DFT results

| formula | symmetry | system | functional | remark | result |
|---|---|---|---|---|---|
| Na3SmBr6 | R-3, rhombohedral | Br vacancy, Δμ at the growth limit of lowest defect ΔH_f | r²SCAN+rVV10 with HSE06 band edges | - | charge-state +1 formation energy (E_F at the VB maximum) -2.78 eV; charge-state 0 formation energy (E_F at the VB maximum) 1.55 eV; charge-state -1 formation energy (E_F at the VB maximum) 6.67 eV |
| TlInSe2(211) (I4/mcm) covered by FeAl3Si2(001) (Pbcn) | - | - | r²SCAN+rVV10 | this method failed a lab check: work of separation | work of separation 1.20 J m-2 |
| PbCd2O4 | Imma, orthorhombic | - | DFT-HSE06 | - | lattice thermal conductivity along the most conductive direction at 300 K from the Boltzmann transport equation with HSE06 10.67 W m-1 K-1 |
| KIr2HgPb5 | I4/mcm, tetragonal | - | DFT-r2SCAN | - | magnetic moment 0.00 μB/atom |
| Sr4RhTaO8 | Cmmm, orthorhombic | calculated at 300 K | DFT-r2SCAN | - | lattice thermal conductivity κ_L in the a direction 3.4 W m-1 K-1; κ_ph ∥ b 2.5 W m-1 K-1; κ_lat (c axis) 3.3 W m-1 K-1 |
| kasolite (PbUSiO6·H2O) | - | - | DFT-r2SCAN | - | per-atom electron population of the occupied O(2p) states 4.8; normalized first moment of the occupied O 2p projected density of states about the VBM -2.71 eV |
| Cu5MoCl12 | C2/m, monoclinic | - | r²SCAN+U+rVV10 | - | DOS at the Fermi level 0.32 per eV per atom |
| Zr2Sn3S3Se7 | Cm, monoclinic | ultrathin sheet, number of layers: 1 | rVV10 | - | energy of cleavage 0.34 J m-2 |
| cation-ordered rock-salt trilithium niobate | - | O vacancy, 24g site at (0.12, 0.12, 0.64) | DD-RSH-CAM | further charges may be stable | emission linewidth at 300 K for hole capture by the +1 charge state 0.78 eV |
| niobium monoarsenide (NbAs) | I41md, tetragonal | negative charge carriers (e⁻) | r²SCAN + SOC | The undoped crystal's own electrons and holes change the coefficient by 10 μV/K or more up to 10²⁰ per cm³ at 300 K, up to 10²¹ at 600 K and up to 10²¹ at 900 K, and the second set's often at heavier doping and lower temperature too. Those values hang on the overlap, and on giving electrons and holes the same relaxation time. r2SCAN can close a real gap. HSE06 gives these bands no gap | (PF/τ)_max (300 K) 33 ×10¹⁰ W/(m K² s); (PF/τ)_max (600 K) 66 ×10¹⁰ W/(m K² s); (PF/τ)_max (900 K) 67 ×10¹⁰ W/(m K² s) |
| Mo2Pd3Pt2 | C2/m, monoclinic | - | DFT-r2SCAN | - | mean imaginary part of the interband dielectric function from 800 to 2500 nm 73 |
| Nb2Co2Ir | P4/mbm, tetragonal | - | DFT-r2SCAN | - | theoretical bandgap energy 0.00 eV |
| Zr2Mn3 | Fdd2 | - | DFT-r2SCAN | - | EFG tensor eigenvalue V_zz for Zr -2.01 ×10²¹ V/m²; Zr quadrupolar asymmetry parameter η_Q 0.47; unsigned quadrupole coupling constant (QCC) of Zr 8.54 MHz; highest ν_NQR(Zr) 2.46 MHz |
| C17H13F3O2S | P-1, triclinic | - | r²SCAN+rVV10 | - | per-atom electron population of the occupied C(2p) states 2.7; normalized first moment of the occupied C 2p projected density of states about the VBM -4.95 eV; per-atom electron population of the occupied H(1s) states 0.7; normalized first moment of the occupied H 1s projected density of states about the VBM -5.78 eV; per-atom electron population of the occupied O(2p) states 4.7; normalized first moment of the occupied O 2p projected density of states about the VBM -4.49 eV |
| Li2CaZrAs4 | P4mm, tetragonal | neutral As on the Li site, 32 atoms per supercell | optB88-vdW | - | DOS within ~0.4 eV of E_F 0.252 states/eV per atom |
| Na2BeGeCl6 | R3 | - | DFT-HSE06 | - | theoretical bandgap energy 5.22 eV |